Simulation summary

formula  space group  system  method  maximum first-shell bond length around phosphorus [Å]  perpendicular strain ε⊥ along the (100) normal [%]
In₂PAs  Pm, No. 6  +1.5% biaxial strain in the (100) plane  r2SCAN  2.595  -1.083